Computed values

orthorhombic diphosphorus trisulfide (P2S3) (Pnma); HSE06+D3(BJ); lowest zone-center optical phonon frequency (negative if imaginary) -139.2 cm^-1